Computed values

Mo2N in I41/amd
functional: r2SCAN+D3
magnetic moment: 0.00 μB/formula unit

dolomite-type MgSn(BO3)2
functional: DFT (r2SCAN)
total spin moment: 0.00 μB/formula unit

Ru7Co in Pmmm
functional: DFT (LDA)
magnetic moment per formula unit: 0.00 μB

Ag2HfVO5 in P4/nmm
functional: r2SCAN+U
net magnetic moment: 0.2 μB/formula unit

C15 NbCo2 in Fd-3m
functional: B3LYP
remark: in its own antiferromagnetic order
magnetic moment: 0.00 μB per formula unit

RaBaPbTeO6 in P21/m
functional: hybrid DFT (HSE06)
magnetic moment per formula unit: 0.00 μB

Cs2Hg3Te4 in P42/mcm
functional: DFT (r2SCAN)
total magnetization per formula unit: 0.00 Bohr magnetons

Ni2O(OH)3 in C2/m
functional: DFT (r2SCAN)
net moment per formula unit: 0.00 μB

Ba3Sc2O6 in I4/mmm
functional: r2SCAN+rVV10
total magnetic moment per formula unit: 0.00 μB

InGaCuO4 in R3m
functional: PBE+D3(BJ)
total magnetic moment: 1.03 μB/formula unit

Mn2FeZnC in P4/mmm
functional: DFT-PBE
remark: other calculations of this phase find no net moment
total magnetic moment: 6.05 μB per formula unit

MoNi3Pt4 in I4/mmm
functional: DFT (r2SCAN)
net magnetic moment: 0.00 μB per formula unit

Cs2Au3Br in P-3m1
functional: rev-vdW-DF2
magnetic moment: 0.00 μB per formula unit

LaVO3 in Imma
functional: vdW-DF-C09
total magnetization: 0.00 μB per formula unit

Y2MgNSe2F in P-1
functional: DFT (r2SCAN)
magnetic moment: 0.00 μB/formula unit

Co4ZnGe3 in R3
functional: optB88-vdW
remark: another spin order may be lower
net moment: 1.97 μB/formula unit

BaCrN2 in Cmce
functional: DFT (r2SCAN)
magnetic moment: 0.00 μB/formula unit

hexagonal GdH3O3
functional: DFT-PBE
remark: other calculations of this phase find no net moment
total magnetization per formula unit: 7.0 Bohr magnetons

LiTm3In4 in Im-3m
functional: DFT (r2SCAN)
remark: 4f moments left out
net moment: 0.00 μB/formula unit

KY2FeO5 in Immm
functional: r2SCAN+U
net moment: 0.00 μB/formula unit

CeNbRu2 in P4/mmm
functional: DFT (r2SCAN)
total magnetic moment per formula unit: 0.63 μB

BaMn2Si2 in I4/mmm
functional: DFT (r2SCAN)
total magnetic moment: 0.00 μB/formula unit

Ti2WO6 in P21/m
functional: r2SCAN+U
magnetic moment per formula unit: 0.00 μB

RbScW2O8 in P-3m1
functional: DFT (r2SCAN)
net moment: 0.00 μB/formula unit

L10 FePt in P4/mmm
functional: optB88-vdW
magnetic moment per formula unit: 3.31 μB

Li2MgSiSe4 in I-4
functional: r2SCAN+rVV10
total spin moment: 0.00 μB per formula unit

TiNbRu4Ga2 in P4/mmm
functional: DFT-PBEsol
total magnetic moment: 0.00 μB/formula unit

Ni2Ag3 in R-3m
functional: AM05
remark: doubtful
total spin moment: 0.44 μB/formula unit

GaNbWS5 in P3
functional: r2SCAN+rVV10
remark: the magnetic order is undecided
magnetic moment: 0.06 μB per formula unit

UBi2 in P4/nmm
functional: rVV10
remark: not the ground state
magnetic moment: 2.22 μB/formula unit

HgBe4Se5 in C2
functional: r2SCAN+rVV10
net moment: 0.00 μB/formula unit

Ag3CoAl4 in P4/mmm
functional: optB86b-vdW
remark: another spin order may be lower
total magnetization: 0.54 μB per formula unit